DFT (r2SCAN) gives La5NiIn2 (Pbam) an optical absorption per unit volume of a small spherical particle in water between 400 and 700 nm of 20 μm²/μm³ and an optical absorption per unit volume of a small spherical particle in water between 700 and 1350 nm of 5.8 μm²/μm³. DFT (r2SCAN) predicts that Ba2MgSn (No. 225) has an optical absorption per unit volume of a small spherical particle in water between 400 and 700 nm of 24 μm²/μm³ and an optical absorption per unit volume of a small spherical particle in water between 700 and 1350 nm of 6.6 μm²/μm³. DFT (r2SCAN) predicts that CrB-type scandium monosilicide has an optical absorption per unit volume of a small spherical particle in water between 400 and 700 nm of 13 μm²/μm³ and an optical absorption per unit volume of a small spherical particle in water between 700 and 1350 nm of 7.7 μm²/μm³. DFT (r2SCAN) gives MgRhTe (No. 216) an optical absorption per unit volume of a small spherical particle in water between 400 and 700 nm of 17 μm²/μm³ and an optical absorption per unit volume of a small spherical particle in water between 700 and 1350 nm of 20 μm²/μm³. DFT (r2SCAN) predicts that Ta6W5Ge (No. 71) has an optical absorption per unit volume of a small spherical particle in water between 400 and 700 nm of 11 μm²/μm³ and an optical absorption per unit volume of a small spherical particle in water between 700 and 1350 nm of 3.7 μm²/μm³. DFT (r2SCAN) predicts that LaZrGe3 (No. 194) has an optical absorption per unit volume of a small spherical particle in water between 400 and 700 nm of 12 μm²/μm³ and an optical absorption per unit volume of a small spherical particle in water between 700 and 1350 nm of 4.3 μm²/μm³. r2SCAN+rVV10 gives BaSrAu (I4mm) an optical absorption per unit volume of a small spherical particle in water between 400 and 700 nm of 45 μm²/μm³ and an optical absorption per unit volume of a small spherical particle in water between 700 and 1350 nm of 6.8 μm²/μm³. DFT (r2SCAN) predicts that YSc2SiC (No. 123) has an optical absorption per unit volume of a small spherical particle in water between 400 and 700 nm of 12 μm²/μm³ and an optical absorption per unit volume of a small spherical particle in water between 700 and 1350 nm of 4.7 μm²/μm³. DFT (r2SCAN) predicts that La6Ru2Ga (No. 12) has an optical absorption per unit volume of a small spherical particle in water between 400 and 700 nm of 14 μm²/μm³ and an optical absorption per unit volume of a small spherical particle in water between 700 and 1350 nm of 4.9 μm²/μm³. DFT (r2SCAN) gives Au6Ga2Ge (No. 12) an optical absorption per unit volume of a small spherical particle in water between 400 and 700 nm of 15 μm²/μm³ and an optical absorption per unit volume of a small spherical particle in water between 700 and 1350 nm of 2.6 μm²/μm³. DFT (r2SCAN) predicts that BaPt3Ga5 (No. 63) has an optical absorption per unit volume of a small spherical particle in water between 400 and 700 nm of 23 μm²/μm³ and an optical absorption per unit volume of a small spherical particle in water between 700 and 1350 nm of 4.4 μm²/μm³. DFT (r2SCAN) predicts that Sr2Ag6Zn3 (No. 167) has an optical absorption per unit volume of a small spherical particle in water between 400 and 700 nm of 25 μm²/μm³ and an optical absorption per unit volume of a small spherical particle in water between 700 and 1350 nm of 4.1 μm²/μm³.